First-principles data

When VTi<sub>2</sub>C<sub>3</sub> [Immm, no. 71] is calculated with PBEsol, the cell volume V is 113.7 Å³, the number of formula units Z is 2 and the volume per atom is 9.475 Å³.
When NiMgTe<sub>2</sub> [P-4m2, no. 115] is calculated with MACE-MPA-0 (machine-learned potential), the volume of the conventional unit cell (4 atoms) is 115.5 Å³.
We ran PBEsol on NiPtCoMn [Imma, no. 74] and found that its volume of the unit cell is 194.3 Å³ and its number of atoms in the cell is 16.
When HfAgCsSe<sub>2</sub>S [P2<sub>1</sub>/m, no. 11] is calculated with r2SCAN+rVV10, the cell volume is 321.4 Å³, the number of formula units Z is 2 and the volume per atom is 26.78 Å³.
We ran PBEsol on BiLiO<sub>3</sub> [R-3c, no. 167] and found that its conventional cell volume (hexagonal axes, Z = 6) is 360.7 Å³.
When KLiSO4 [F-43m] is calculated with MACE-MPA-0 (machine-learned potential), the conventional cell volume (Z = 4) is 467.3 Å³.
When ReSeTe [F-43m] is calculated with MACE-MPA-0 (machine-learned potential), the volume of the unit cell is 1101 Å³ and the number of formula units Z is 16.
When SiC [P-6m2, no. 187] is calculated with PBEsol, the unit cell volume (Z = 1) is 17.89 Å³.